{"compound": "amorphous B51Ti25Al24 oxide", "method": "r²SCAN+rVV10", "remark": "a learned potential made the glass; this method failed its lab check; its conductivities tend to be low", "Allen–Feldman thermal conductivity κAF at T = 100 K [W/mK]": 0.417, "Allen–Feldman thermal conductivity κAF at T = 150 K [W/mK]": 0.580, "Allen–Feldman thermal conductivity κAF at T = 200 K [W/mK]": 0.697, "Allen–Feldman thermal conductivity κAF at T = 250 K [W/mK]": 0.784, "Allen–Feldman thermal conductivity κAF at T = 400 K [W/mK]": 0.941, "Allen–Feldman thermal conductivity κAF at T = 500 K [W/mK]": 0.999}
{"compound": "Si:H glass (76 at.% Si and 24 at.% H, density 2.240 g/cm³)", "method": "r²SCAN+rVV10", "remark": "a learned potential made the glass; this method failed its lab check; its conductivities tend to be low", "Allen–Feldman thermal conductivity κAF at T = 100 K [W/mK]": 0.358, "Allen–Feldman thermal conductivity κAF at T = 150 K [W/mK]": 0.459, "Allen–Feldman thermal conductivity κAF at T = 200 K [W/mK]": 0.521, "Allen–Feldman thermal conductivity κAF at T = 250 K [W/mK]": 0.560, "Allen–Feldman thermal conductivity κAF at T = 400 K [W/mK]": 0.615, "Allen–Feldman thermal conductivity κAF at T = 500 K [W/mK]": 0.630}
{"compound": "amorphous Si64Al36 oxynitride with 55% N", "method": "r²SCAN+rVV10", "remark": "a learned potential made the glass; this method failed its lab check; its conductivities tend to be low", "Allen–Feldman thermal conductivity κAF at T = 100 K [W/mK]": 0.496, "Allen–Feldman thermal conductivity κAF at T = 150 K [W/mK]": 0.789, "Allen–Feldman thermal conductivity κAF at T = 200 K [W/mK]": 1.01, "Allen–Feldman thermal conductivity κAF at T = 250 K [W/mK]": 1.18, "Allen–Feldman thermal conductivity κAF at T = 400 K [W/mK]": 1.47, "Allen–Feldman thermal conductivity κAF at T = 500 K [W/mK]": 1.57}
{"compound": "Ta16.5Hf7.6Zr6.4O69.4 glass", "method": "r²SCAN+rVV10", "remark": "a learned potential made the glass; this method failed its lab check; its conductivities tend to be low", "Allen–Feldman thermal conductivity κAF at T = 100 K [W/mK]": 0.380, "Allen–Feldman thermal conductivity κAF at T = 150 K [W/mK]": 0.519, "Allen–Feldman thermal conductivity κAF at T = 200 K [W/mK]": 0.623, "Allen–Feldman thermal conductivity κAF at T = 250 K [W/mK]": 0.701, "Allen–Feldman thermal conductivity κAF at T = 400 K [W/mK]": 0.833, "Allen–Feldman thermal conductivity κAF at T = 500 K [W/mK]": 0.876}